Simulation summary

At the r2SCAN+D3(BJ) level, antifluorite Mg2Pb shows a unit cell volume (12 atoms) of 310.6 Å³ and a volume per atom of 25.88 Å³.

At the PBEsol level, PdTe2 (Pa-3) shows a unit cell volume (12 atoms) of 284.0 Å³.

According to LDA, Ta3Ir (Pm-3n) has a unit cell volume (8 atoms) of 130.8 Å³.

At the MACE-MPA-0 (machine-learned potential) level, BaSrZrSnO6 (F-43m) shows a unit cell volume of 585.4 Å³ and a number of atoms in the cell of 40.

At the r2SCAN level, Zn8In (I4/mmm) shows a unit cell volume of 281.6 Å³ and a number of formula units Z of 2.

At the SG4 level, Hf3CoNi2Si3 (P3m1) shows a unit cell volume of 143.5 Å³ and a number of atoms in the cell of 9.

According to r2SCAN+rVV10, W23Sn3Bi3 (P4mm) has a unit cell volume of 544.3 Å³ and a number of atoms in the cell of 29.

According to PBE, BaSrCaMgGe2O8 (P3m1) has a unit cell volume (Z = 1) of 196.7 Å³.

According to HSE06, NbAu5 (Cmmm) has a unit cell volume of 210.6 Å³, a number of formula units Z of 2 and a volume per atom of 17.55 Å³.

At the r2SCAN level, HoHTe (P-6m2) shows a unit cell volume (Z = 1) of 57.39 Å³ and a volume per atom of 19.13 Å³.

According to BEEF-vdW, Rh (R-3m) has a unit cell volume (hexagonal axes) of 128.8 Å³ and a number of atoms in the cell of 9.

At the HSE06 level, NaGaO2 (I-42d) shows a unit cell volume (16 atoms) of 209.1 Å³ and a volume per atom of 13.07 Å³.

According to PBE, Heusler Rh2NiSn has a unit cell volume of 237.6 Å³, a number of formula units Z of 4 and a volume per atom of 14.85 Å³.

According to PBE, MnSe (I-4m2) has a unit cell volume of 97.76 Å³, a number of formula units Z of 2 and a volume per atom of 24.44 Å³.

At the r2SCAN+rVV10 level, CmIBr2 (C2/m) shows a unit cell volume of 627.8 Å³ and a number of atoms in the cell of 16.

At the r2SCAN level, Lu3Y7In6 (P-62m) shows a unit cell volume (16 atoms) of 460.6 Å³.